* Ce2Sn3As5 (space group R-3m, rhombohedral): r²SCAN (remark: the magnetic order is undecided) magnetic moment 1.94 μB per formula unit
* CeCuSi (space group P63/mmc, hexagonal): GGA-PBE magnetic moment 1.0 μB per formula unit
* Li5BiO5 (space group C2/m): r²SCAN magnetic moment 0.00 μB per formula unit
* CoPt4 (space group I4/mmm, tetragonal): vdW-DF-cx magnetic moment 2.61 μB per formula unit
* LuCdInSe3 (space group Cmcm, orthorhombic): r2SCAN+rVV10 magnetic moment 0.00 μB per formula unit
* Dy2Ti2O7 (space group Fd-3m): r²SCAN (remark: 4f moments left out) magnetic moment 0.00 μB per formula unit
* ZnSc2O4 (space group Fd-3m): r2SCAN+rVV10 magnetic moment 0.00 μB per formula unit
* iron(II) tantalate (space group P42/mnm, tetragonal): r²SCAN magnetic moment 0.00 μB per formula unit
* SrCd2As2 (space group P-3m1): r2SCAN+rVV10 magnetic moment 0.00 μB per formula unit
* Ni3Fe (space group P4/mmm, tetragonal): GGA-PBEsol magnetic moment 4.43 μB per formula unit
* CsK2InP2 (space group Ibam, orthorhombic): r2SCAN+rVV10 magnetic moment 0.00 μB per formula unit
* MnPtO4 (space group C2/m, monoclinic): BEEF-vdW (remark: another spin order may be lower) magnetic moment 3.0 μB per formula unit
* MnCrTi(PO4)3 (space group R3c): r2SCAN+U magnetic moment 2.00 μB per formula unit
* PuTl3 (space group Pm-3m, cubic): r²SCAN magnetic moment 0.00 μB per formula unit
* TaNb2Se4 (space group C2/m, monoclinic): r²SCAN magnetic moment 0.00 μB per formula unit
* ZnMnAl4Se8 (space group P-4, tetragonal): r2SCAN+rVV10 magnetic moment 0.00 μB per formula unit